| formula | space group | functional | remark | mixing enthalpy with respect to P63/mmc CsBrF2 and P63/mmc CsBrCl2 [meV/atom] |
|---|---|---|---|---|
| Cs2Br2ClF3 | P3m1 | SCAN+rVV10 | doubtful: it includes the strain energy of another functional's geometry | 5.492 |